DFT results

Calculations on Cr4AlB4 (Immm) (spin-orbit: if heavy) with r²SCAN yield a phonon-limited resistivity at 300 K along the best direction in r2SCAN, with any correction for spin-orbit coupling of 16.14 μΩ cm, a ratio of the highest to the lowest resistivity by direction in r2SCAN, with any correction for spin-orbit coupling of 11.25, a phonon-limited resistivity at 77 K by Ziman's formula in r2SCAN, with any correction for spin-orbit coupling of 1.31 μΩ cm, a rise of the phonon-limited resistivity with temperature at 300 K in r2SCAN, with any correction for spin-orbit coupling of 0.458 % per K, a Drude lifetime of the electrons at 300 K in r2SCAN, with any correction for spin-orbit coupling of 25.4 fs and a plasma energy in r2SCAN, with any correction for spin-orbit coupling of 2.68 eV.

Calculations on Sc4GaS3 (I4/mmm) with r²SCAN yield a phonon-limited resistivity at 300 K along the best direction in r2SCAN, with any correction for spin-orbit coupling of 23.10 μΩ cm.

Calculations on Co4Be3Si (Im-3m) (spin-orbit: if heavy) with r²SCAN yield a phonon-limited resistivity at 300 K along the best direction in r2SCAN, with any correction for spin-orbit coupling of 4.00 μΩ cm, a ratio of the highest to the lowest resistivity by direction in r2SCAN, with any correction for spin-orbit coupling of 1.00, a phonon-limited resistivity at 77 K by Ziman's formula in r2SCAN, with any correction for spin-orbit coupling of 0.29 μΩ cm, a rise of the phonon-limited resistivity with temperature at 300 K in r2SCAN, with any correction for spin-orbit coupling of 0.432 % per K, a Drude lifetime of the electrons at 300 K in r2SCAN, with any correction for spin-orbit coupling of 39.1 fs and a plasma energy in r2SCAN, with any correction for spin-orbit coupling of 5.59 eV.